First-principles data

Si2BAs (space group I-42d, No. 122), holes
functional: HSE06 + SOC
Seebeck coefficient at 300 K (doping 1e+18 per cm³): 440 μV/K
Seebeck coefficient at 300 K (doping 1e+19 per cm³): 258 μV/K
Seebeck coefficient at 300 K (doping 1e+20 per cm³): 119 μV/K
Seebeck coefficient at 300 K (doping 1e+21 per cm³): 41 μV/K